compound, space group, functional, remark, result
amorphous Ge68Ti15Zr12Ta5 oxide, -, r2SCAN+rVV10, a learned potential made the glass, mass density ρm 4.104 g/cm³; modulus of elasticity in tension 56.703 GPa; cation coordination number (mean) 4.502; average bond distance 1.837 angstrom; formation energy E_f -2.231 eV atom⁻¹
barium cobalt telluride (BaCoTe3), P21/c, r²SCAN, -, mass per unit volume 6.09 g/cm³; signed distance to the hull of all other phases (positive above) 42 meV atom⁻¹; crystal binding energy relative to isolated atoms 3.62 eV atom⁻¹; N(EF) 0.32 per eV per atom
intermetallic Ca3In2Sn, Cmmm, r²SCAN, -, mass per unit volume 4.58 g/cm³
CdTi2C MAX phase, -, GGA-PBEsol, -, mass per unit volume 6.28 g/cm³; signed distance to the hull of all other phases (positive above) 18 meV atom⁻¹; N(EF) 0.56 per eV per atom
amorphous Fe39Co31B30, -, r²SCAN, a learned potential made the glass, dens. 7.53 g/cm³
Ni2AlZr2N5, C2/m, r²SCAN, -, mass per unit volume 6.38 g/cm³; signed distance to the hull of all other phases (positive above) 153 meV atom⁻¹; crystal binding energy relative to isolated atoms 5.84 eV atom⁻¹
ordered Ta0.5Nb0.5B, Pmn21, r²SCAN, -, mass per unit volume 10.82 g/cm³; signed distance to the hull of all other phases (positive above) 4 meV atom⁻¹; crystal binding energy relative to isolated atoms 7.56 eV atom⁻¹; N(EF) 0.19 per eV per atom
"a-Ta–Ti–Al–Nb–O (15.9 at.% Ta, 8.8 at.% Ti, 5 at.% Al, 1.6 at.% Nb and 68.8 at.% O)", -, r2SCAN+rVV10, a learned potential made the glass, dens. 6.03 g/cm³